r2SCAN+rVV10 gives Cr3Si11O16Se9 (P-3m1, No. 164) a unit cell volume (78 atoms) of 1372 Å³.
GGA-PBE predicts that CdI2-type HfTe2 has a unit cell volume of 98.85 Å³, a number of atoms in the cell of 3 and a volume per atom of 32.95 Å³.
r²SCAN predicts that CsNbNF3 (C2/m) has a unit cell volume of 444.5 Å³, a number of atoms in the cell of 24 and a volume per atom of 18.52 Å³.
Stillinger-Weber (force field) predicts that Cd4ZnHg3Se8 (Cm) has a unit cell volume of 870.3 Å³ and a number of formula units Z of 2.
HSE predicts that Sn2Al2Ca2O9 (Pbcn, No. 60) has a unit cell volume of 738.0 Å³, a number of atoms in the cell of 60 and a volume per atom of 12.30 Å³.
HSE predicts that AlMnGe (Pnma, No. 62) has a unit cell volume of 152.0 Å³, a number of atoms in the cell of 12 and a volume per atom of 12.67 Å³.
GFN1-xTB (tight binding) gives In3Ga3Al2N8 (Cm) a unit cell volume of 459.4 Å³ and a number of formula units Z of 2.
r²SCAN predicts that Ti3Ac2La2O12 (R-3, No. 148) has a unit cell volume (hexagonal axes) of 719.9 Å³ and a number of atoms in the cell of 57.